First-principles data

r2SCAN meta-GGA predicts that Mg3Zn2Ga3 (Cmcm) has an E above hull of 38 meV atom⁻¹, a cohesive energy E_c of 2.20 eV per atom, a DOS at E_F of 0.29 per eV per atom, a bare Sommerfeld coefficient of 5.44 mJ/(mol K²) and a ρ_calc of 4.73 g/cc.
r2SCAN meta-GGA predicts that CaYIr₄ (F4̄3m, #216) has an E above hull of 0.0 meV atom⁻¹, a cohesive energy E_c of 6.50 eV per atom, a DOS at E_F of 0.89 per eV per atom, a bare Sommerfeld coefficient of 12.60 mJ/(mol K²), a ρ_calc of 13.96 g/cc and a ΔE_f with SOC of -0.720 eV per atom.